Calculated properties

Q: What does r²SCAN+rVV10 give for HgNa₄Br₄ [I4/m, No. 87]?
A: The in-plane electron effective mass m*_ab is 0.79 m0 and the electron effective mass along [001] is 1.0 m0.

Task: estimate the r²SCAN+rVV10 result for Cs2Au2SeS [Amm2].
Answer: effective electron mass in the a direction 0.29 m0, electron effective mass along [001] 0.50 m0 and m_e* along b 1.1 m0